First-principles data

r2SCAN meta-GGA predicts that the neutral indium vacancy in Sr$_{3}$In$_{11}$ (Immm) (Wyckoff position 4h (0, 0.2, 0.5), in the In-rich limit) has an unrelaxed defect formation energy of 0.60 eV. r2SCAN meta-GGA predicts that the neutral uranium vacancy in Ni3Sn-type UPt$_{3}$ (under uranium-rich conditions) has an unrelaxed defect formation energy of 5.04 eV and a Δμ$_{tot}$ of -4 μB.